{"compound": "tetragonal BiMo₃", "space_group": "P4/nmm, #129", "method": "r²SCAN+rVV10", "density [g/cm³]": 10.49, "energy above competing phases [meV/atom]": 38, "cohesive energy [eV/atom]": 5.10, "states at Fermi level [per eV per atom]": 0.55}
{"compound": "tetragonal AlMg₅Pd", "space_group": "P4/mmm, #123", "method": "SG4", "bulk modulus [GPa]": 55}
{"compound": "tetragonal PdZn₂Zr₃", "space_group": "P4/mmm, #123", "system": "V_Zn⁰, supercell size: 24 atoms, reference: pure elements", "method": "MACE-MPA-0 (machine-learned potential)", "formation energy [eV]": 1.66}
{"compound": "1T-LiTiS2", "space_group": "P-3m1", "method": "r2SCAN meta-GGA", "states at the Fermi level per eV per atom of its element (Ti 3d)": 1.02, "states at the Fermi level per eV per atom of its element (S 3p)": 0.086}
{"compound": "trigonal As₂O₆Pb", "space_group": "P3̄1m, #162", "system": "Oᵢ", "method": "r²SCAN with HSE06 band edges", "zero phonon line (hole capture at charge -1) [eV]": 2.22, "relaxation energy (hole capture at charge -1) [eV]": 2.83, "mean phonon energy (hole capture at charge -1) [meV]": 9, "lower bound on the Huang Rhys factor (hole capture at charge -1)": 300.2, "classical barrier to nonradiative capture (hole capture at charge -1) [eV]": 0.03}
{"compound": "tetragonal AuBrCl₂Cs", "space_group": "I4/mmm, #139", "method": "HSE06 hybrid DFT", "calculated band gap [eV]": 1.08}
{"compound": "cubic BaS(100) on a tetragonal ZnF₂(100) substrate, lattice match 3", "method": "r²SCAN+rVV10", "work of separation [J/m²]": 0.887, "shortest distance across [Å]": 2.42, "interface dipole [eV]": -2.77}
{"compound": "tetragonal FSbSe₂Sr", "space_group": "P4/nmm, #129", "system": "free carriers (electrons)", "method": "r²SCAN+SOC", "remark": "The undoped crystal's own electrons and holes change the coefficient by 10 μV/K or more up to 10¹⁹ per cm³ at 300 K, up to 10²⁰ at 600 K and up to 10²⁰ at 900 K, and the second set's often at heavier doping and lower temperature too. Those values, of which some even have their sign reversed, hang on the gap, and on giving electrons and holes the same relaxation time. r2SCAN usually makes a gap too narrow. HSE06 gives these bands a gap of 0.06 eV", "Seebeck coefficient at 900 K (doping 1e+18 per cm³) [μV/K]": -36, "Seebeck coefficient at 900 K (doping 1e+19 per cm³) [μV/K]": -54, "Seebeck coefficient at 900 K (doping 1e+20 per cm³) [μV/K]": -168, "Seebeck coefficient at 900 K (doping 1e+21 per cm³) [μV/K]": -126}
{"compound": "cubic Li₂MgSi", "space_group": "P4̄3m, #215", "method": "HSE06+SOC", "undoped conductivity over relaxation time (300 K) [×10¹⁸ per Ω m s]": 0.00059, "undoped conductivity over relaxation time (600 K) [×10¹⁸ per Ω m s]": 0.17, "undoped conductivity over relaxation time (900 K) [×10¹⁸ per Ω m s]": 1.4}
{"compound": "trigonal HfSe₆Zr₂", "space_group": "P3̄m1, #164", "method": "HSE06+SOC", "undoped conductivity over relaxation time (a, 600 K) [×10¹⁸ per Ω m s]": 0.0044, "undoped conductivity over relaxation time (a, 900 K) [×10¹⁸ per Ω m s]": 0.12}
{"compound": "monoclinic In₆Se₇", "space_group": "P2₁/m, #11", "system": "P_Se, Wyckoff position 2e (0.24, 0.25, 0.23), at the chemical potential limit most favorable to the defect", "method": "r²SCAN+rVV10 with HSE06 band edges", "formation energy with Fermi level in mid gap [eV]": 0.60}
{"compound": "tetragonal Al₄MnNi₅", "space_group": "P4/mmm, #123", "method": "r2SCAN meta-GGA", "interband ε2 (0.5 eV)": 42, "interband ε2 (0.75 eV)": 19, "interband ε2 (1 eV)": 21, "interband ε2 (1.25 eV)": 16, "interband ε2 (1.5 eV)": 10, "interband ε2 (2 eV)": 8.7}